{"compound": "Ag2CrO4", "space_group": "Pnma", "method": "r2SCAN", "E_f [eV atom⁻¹]": -1.17, "lab value": "formation enthalpy = -176.2 kcal/mol (298 K)"}
{"compound": "C₁₄H₆Br₂O₂", "space_group": "No. 2", "method": "rVV10", "lattice constant a [Å]": 7.213, "unit-cell edge length b [Å]": 7.939, "lattice constant c [Å]": 11.19, "calculated density [g cm⁻³]": 2.207, "average nearest-neighbour interatomic distance [Å]": 1.259, "shortest C–neighbor distance in the first coordination shell [Å]": 1.088}
{"compound": "Al₂BaGeS₆", "space_group": "No. 1", "system": "at a temperature of 300 K", "method": "r2SCAN", "median free path ℓ of the phonons that carry heat [nm]": 11, "median group velocity vg of the heat carriers [km/s]": 1.9, "median heat-carrier lifetime [ps]": 5.2}
{"compound": "orthorhombic Ni₂Ge(001) on a cubic TaIr₃(100) substrate", "method": "r2SCAN+rVV10", "work of separation [J/m²]": 4.80, "shortest interatomic distance across the interface [Å]": 2.32, "Φ(Ni₂Ge) − Φ(TaIr₃) [eV]": -0.26}
{"compound": "Ce4ThN5H4", "space_group": "I-4", "method": "r2SCAN", "hull distance [meV atom⁻¹]": 27, "energy of cohesion [eV atom⁻¹]": 5.24, "calculated density [g cm⁻³]": 7.03, "formation enthalpy with spin-orbit coupling [eV atom⁻¹]": -1.306}
{"compound": "P4/mmm TiAlN2(001) [rock salt (100)] on R3m InGaZnO4(11-20)", "method": "r2SCAN+rVV10", "remark": "this method failed a lab check: work of separation", "work of separation [J/m²]": 2.19}
{"compound": "magnesite (MgCO₃)", "method": "r2SCAN+U", "net spin moment [μB/atom]": 0.00}
{"compound": "CaLaCuAl intermetallic", "space_group": "No. 216", "method": "r2SCAN", "bare plasma frequency ωpl [eV]": 4.16, "rms electron group velocity at EF [×10⁵ m/s]": 4.73, "ρ0 × λ [×10⁻¹⁶ Ω m²]": 14.5}
{"compound": "NaGdCl₄ (sodium gadolinium chloride)", "space_group": "No. 2", "method": "r2SCAN+rVV10", "electron DOS mass mde [m₀]": 41, "effective density of states at the conduction band edge at 300 K [per cm³]": 6.5e+21, "energy difference from the first conduction band to the next with the same spin [eV]": 0.02, "hole mass [m₀]": 5.2, "m*_DOS,h [m₀]": 6.0, "effective valence band density of states (300 K) [per cm³]": 3.7e+20}
{"compound": "ZrCu₆Si₂ (zirconium copper silicide)", "space_group": "No. 123", "method": "r2SCAN", "shear modulus G [GPa]": 55.7, "E-modulus [GPa]": 149, "Poisson coefficient": 0.34, "calculated density [g cm⁻³]": 7.48, "modulus of hydrostatic compression [GPa]": 156, "universal anisotropy factor AU": 2.1}
{"compound": "Pd2IrSe2", "space_group": "Ibam", "method": "r2SCAN", "E_f [eV atom⁻¹]": -0.18}
{"compound": "PdSn₄ intermetallic", "space_group": "No. 68", "system": "(010) facet, top layer 2 Sn, then Pd", "method": "r2SCAN", "work function [eV]": 4.15}
{"compound": "C₂₂H₃₄Cu₂I₂O₄S₄", "space_group": "No. 12", "system": "H vacancy defect, 8j, frac. coords. 0.19 0.2 0.02, atomic μ fixed by the host's decomposition phases", "method": "r2SCAN+rVV10 with HSE06 band edges", "energy of formation for net charge 0 with the electron chemical potential at the VBM [eV]": 1.54, "energy of formation for net charge -1 with the electron chemical potential at the VBM [eV]": 4.78}
{"compound": "MnP₄O₁₂", "space_group": "No. 15", "method": "r2SCAN+U", "Vzz(Mn) [×10²¹ V/m²]": 2.67, "EFG asymmetry parameter η at the Mn site": 0.11, "unsigned quadrupole coupling constant (QCC) of Mn [MHz]": 21.3, "highest pure quadrupole resonance frequency of manganese [MHz]": 6.37}
{"compound": "ordered Mg₀.₅Cd₀.₅GeAs₂", "space_group": "No. 82", "system": "uniaxially strained by +1% along [100]", "method": "PBE0", "minimum optical phonon frequency ω_min at the Γ point (imaginary modes negative) [cm^-1]": 60.84}
{"compound": "Ce2NpN4", "space_group": "Pbam", "method": "r2SCAN", "magnetisation μ0M [T]": 0.33, "spin polarisation at the Fermi level [%]": 100}